First-principles data

Q: What does r²SCAN give for trigonal Ti3SnCN [P-3m1]?
A: The per-atom electron population of the occupied C(2p) states is 3.4, the occupied C 2p band center relative to the Fermi level is -3.63 eV, the per-atom electron population of the occupied N(2p) states is 4.2 and the occupied N 2p band center relative to the Fermi level is -5.59 eV.